Computed values

crystal & symmetry & system & method & remark & result \\
\hline
Ba$_2$Ta$_6$O$_{21}$Se$_2$ & C2/m & - & r²SCAN & - & electrons per atom (filled shells, Ba 5p) 5.9; band centre from the valence band top (filled shells, Ba 5p) -10.38 eV; electrons per atom (filled shells, Ta 5d) 2.3; band centre from the valence band top (filled shells, Ta 5d) -3.64 eV; electrons per atom (filled shells, Se 4p) 2.1; band centre from the valence band top (filled shells, Se 4p) -4.85 eV \\
CoW & R-3m & - & r²SCAN & - & net spin moment (with spin-orbit coupling) 0.38 μB per formula unit \\
LaCuO$_2$ (01-12) (R-3m) deposited on BaCu$_4$S$_3$ (011) (Cmcm) & - & - & r2SCAN+rVV10 with HSE06 band edges & - & valence offset (film less substrate) -1.26 eV; conduction offset (film less substrate) 1.69 eV \\
Mg$_7$Ca & P-6m2 & - & r²SCAN & - & interband ε2 (3 eV) 3.0; interband ε2 (5 eV) 1.2 \\
MoNbHfN$_3$ & P312 & - & GGA-PBEsol & - & formation energy -1.14 eV/atom \\
Ca2RhPd & P4/mmm & - & r²SCAN & - & interband ε2 (3 eV) 5.1; interband ε2 (5 eV) 4.7 \\
ZrNi$_3$ (0001) (P6$_3$/mmc)/TiO$_2$ (101) (P4$_2$/mnm) interface & - & - & r2SCAN+rVV10 & this method failed a lab check: work of separation & work of separation 2.12 J/m² \\
ZnPd$_9$Ta$_2$ & P4/mmm & - & r²SCAN & - & states at the Fermi level per eV per atom of its element (Ta 5d) 0.51; states at the Fermi level per eV per atom of its element (Pd 4d) 0.062; states at the Fermi level per eV per atom of its element (Zn 3d) 0.001 \\
Fe3Ni4Pd & Pmma & - & r²SCAN & - & nearest neighbours (Ni–Ni) 2.47 Å; nearest neighbours (Fe–Ni) 2.49 Å; nearest neighbours (Ni–Pd) 2.55 Å \\
86SiO$_2$·14ZnO glass & - & - & r2SCAN+rVV10 & a learned potential made the glass & density 2.51 g/cm³ \\
Al (111) (Fm-3m)/Ba$_2$Bi$_2$O$_5$ (100) (P2$_1$/c) interface & - & - & r2SCAN+rVV10 & this method failed a lab check: work of separation & work of separation 1.14 J/m² \\
MgCuAs & P4/nmm & holes & HSE06+SOC & - & Seebeck coefficient at 300 K (doping 1e+18 per cm³) 345 μV/K; Seebeck coefficient at 300 K (doping 1e+19 per cm³) 236 μV/K; Seebeck coefficient at 300 K (doping 1e+20 per cm³) 96 μV/K; Seebeck coefficient at 300 K (doping 1e+21 per cm³) 22 μV/K \\
ordered BeGeAs$_{1.5}$P$_{0.5}$ & C2 & - & HSE06+SOC & - & undoped Seebeck coefficient (best conducting, 600 K) 127 μV/K; undoped Seebeck coefficient (best conducting, 900 K) 81 μV/K; undoped Seebeck coefficient (third, 900 K) 114 μV/K \\
IrRu$_5$W$_2$ & I4/mmm & - & r²SCAN & - & states at the Fermi level per eV per atom of its element (W 5d) 0.30; states at the Fermi level per eV per atom of its element (Ru 4d) 0.82; states at the Fermi level per eV per atom of its element (Ir 5d) 0.44 \\
SrTiO$_3$ (110) (Pm-3m) deposited on CdTe (110) (F-43m) & - & - & r2SCAN+rVV10 with HSE06 band edges & - & valence offset (film less substrate) -2.30 eV; conduction offset (film less substrate) -0.259 eV \\
Al$_5$La$_4$Ba & P4/mmm & - & r²SCAN & - & field gradient Vzz (Ba) -8.20 ×10²¹ V/m²; field gradient's asymmetry (Ba) 0.00; quadrupole coupling size (Ba) 46.8 MHz; highest NQR line (Ba) 23.4 MHz \\
Ga$_4$CdSb$_4$S & R3m & at 300 K & r2SCAN+rVV10 & - & frequency below which heat is carried in 100 nm grains (50%) 58 cm-1; frequency below which heat is carried in 100 nm grains (90%) 109 cm-1 \\
Ga$_3$Ni$_2$Sr$_2$ & C2/m & - & r²SCAN & - & field gradient Vzz (Sr) -9.89 ×10²¹ V/m²; field gradient's asymmetry (Sr) 0.67; quadrupole coupling size (Sr) 72.9 MHz; highest NQR line (Sr) 11.7 MHz; field gradient Vzz (Ni) 2.55 ×10²¹ V/m²; field gradient's asymmetry (Ni) 0.94 \\
Dy2O2(CN2) & P-3m1 & electrons & HSE & - & Seebeck coefficient at 900 K (doping 1e+18 per cm³) -616 μV/K; Seebeck coefficient at 900 K (doping 1e+19 per cm³) -418 μV/K; Seebeck coefficient at 900 K (doping 1e+20 per cm³) -230 μV/K; Seebeck coefficient at 900 K (doping 1e+21 per cm³) -104 μV/K \\
ordered RbPbAs$_{0.5}$P$_{0.5}$ & P3m1 & - & r2SCAN+rVV10 & - & electron mass (in the ab plane) 0.20 m_e; electron mass (along c) 0.49 m_e \\
MgCdHg3S5 & R3m & - & r²SCAN & - & lowest optical phonon at the zone centre (negative if imaginary) 19.43 cm⁻¹ \\
ZnNbTi$_6$ & P4/mmm & - & r²SCAN & - & absorption of a small sphere in water (400 to 700 nm) 15 μm²/μm³; absorption of a small sphere in water (700 to 1350 nm) 4.7 μm²/μm³ \\
La2RhGe3 & Fmmm & - & r²SCAN & - & nearest neighbours (Rh–Ge) 2.45 Å; nearest neighbours (La–Rh) 3.25 Å; nearest neighbours (La–Ge) 3.27 Å \\
Tl$_4$SeI$_2$ & Cmce & (151) slab & r2SCAN+rVV10 & perhaps lowered by a distortion & surface energy 0.18 J/m2 \\